compound & symmetry & functional & unit cell volume (Z = 4) [Å³] \\
\hline
Ga2GeO5 & Cmcm & GGA-PBEsol & 345.4 \\